{"compound": "Pd1 Pt4 Y1", "space_group": "F-43m, No. 216", "method": "DFT (r2SCAN)", "bulk modulus [GPa]": 195}
{"compound": "Bi3O4I", "space_group": "P4/mmm", "method": "BEEF-vdW", "bulk modulus [GPa]": 58}
{"compound": "Hg3 S1 Te3 Zn1", "space_group": "R3m, No. 160", "method": "Stillinger-Weber (force field)", "bulk modulus [GPa]": 49}
{"compound": "Al4 Fe5 Ga1", "space_group": "P4/mmm, No. 123", "method": "DFT (r2SCAN)", "bulk modulus [GPa]": 141}
{"compound": "La16 Pd15 Sb32 Zn1", "space_group": "I-42m, No. 121", "method": "r2SCAN+rVV10", "bulk modulus [GPa]": 71}
{"compound": "hcp Ru", "space_group": "P63/mmc, No. 194", "method": "DFT (r2SCAN)", "bulk modulus [GPa]": 340, "expt.": "bulk modulus = 320.8 GPa (300 K)"}
{"compound": "Si2 W1 Zr3", "space_group": "Fmm2, No. 42", "method": "DFT (PBEsol)", "bulk modulus [GPa]": 164}
{"compound": "Pt1 Ti2 Zn2", "space_group": "I4/mmm, No. 139", "method": "DFT (r2SCAN)", "bulk modulus [GPa]": 138}
{"compound": "Pd3As", "space_group": "I-4", "method": "DFT (r2SCAN)", "bulk modulus [GPa]": 164}
{"compound": "C8H6BrCl3O", "space_group": "P-1", "method": "r2SCAN+rVV10", "bulk modulus [GPa]": 11}
{"compound": "As4 Ba3 In2", "space_group": "C2/c, No. 15", "method": "r2SCAN+rVV10", "bulk modulus [GPa]": 41}
{"compound": "Ta2ZnGa2Al3", "space_group": "P-4m2", "method": "DFT (r2SCAN)", "bulk modulus [GPa]": 141}
{"compound": "Pd3 Si1", "space_group": "C2/m, No. 12", "method": "DFT (r2SCAN)", "bulk modulus [GPa]": 163}
{"compound": "Lu3P2S", "space_group": "P-3m1", "method": "DFT (r2SCAN)", "bulk modulus [GPa]": 97}
{"compound": "S1 Te1 Zn2", "space_group": "P-4m2, No. 115", "method": "DFT (r2SCAN)", "bulk modulus [GPa]": 61}
{"compound": "Mo4 Ta1 W5", "space_group": "P4/mmm, No. 123", "method": "DFT (r2SCAN)", "bulk modulus [GPa]": 290}
{"compound": "Sr3Cu2RuO9", "space_group": "P-3m1", "method": "DFT (r2SCAN)", "bulk modulus [GPa]": 155}
{"compound": "tetragonal GeS2", "space_group": "I-42d", "method": "r2SCAN+rVV10", "bulk modulus [GPa]": 27, "expt.": "GeS2 (amorphous): bulk modulus = 13.5 GPa"}
{"compound": "B4 Ir3 La2 Pd2", "space_group": "Fmmm, No. 69", "method": "DFT (r2SCAN)", "bulk modulus [GPa]": 190}
{"compound": "Cu2 Ni1 O4", "space_group": "C2/c, No. 15", "method": "r2SCAN+U", "bulk modulus [GPa]": 148}
{"compound": "CaGa2Se4", "space_group": "Cccm", "method": "PET-MAD-S 1.6 (machine-learned potential)", "bulk modulus [GPa]": 37}
{"compound": "B1 Mg1 Ni1 Rh2", "space_group": "P4/mmm, No. 123", "method": "DFT (r2SCAN)", "bulk modulus [GPa]": 184}
{"compound": "Au1 La1 Sn1", "space_group": "P63mc, No. 186", "method": "DFT (r2SCAN)", "bulk modulus [GPa]": 74}
{"compound": "Ba1 O5 Sm2 Zn1", "space_group": "Pnma, No. 62", "method": "DFT (r2SCAN)", "bulk modulus [GPa]": 132}
{"compound": "Cu3 O4 Y1", "space_group": "Pm-3n, No. 223", "method": "DFT (r2SCAN)", "bulk modulus [GPa]": 178}
{"compound": "Ag1 Al2 Zr2", "space_group": "P4/mbm, No. 127", "method": "DFT (r2SCAN)", "bulk modulus [GPa]": 114}
{"compound": "Ag1 As1 S4 Zn1", "space_group": "I-4, No. 82", "method": "DFT (PBEsol)", "bulk modulus [GPa]": 39}
{"compound": "Cd1 Cu2 Ge1 S1 Te3", "space_group": "Cm, No. 8", "method": "r2SCAN+rVV10", "bulk modulus [GPa]": 59}
{"compound": "K2GeSeTe", "space_group": "P21/m", "method": "DFT (PBEsol)", "bulk modulus [GPa]": 16}
{"compound": "Au1 In2 Nb1", "space_group": "P4/mmm, No. 123", "method": "hybrid DFT (HSE06)", "bulk modulus [GPa]": 128}
{"compound": "bcc Tl", "method": "PET-OMat-S (machine-learned potential)", "bulk modulus [GPa]": 26, "expt.": "Tl (P63/mmc): bulk modulus = 35.9 GPa (300 K)"}
{"compound": "MgHgO2", "space_group": "R-3m", "method": "DFT (r2SCAN)", "bulk modulus [GPa]": 109}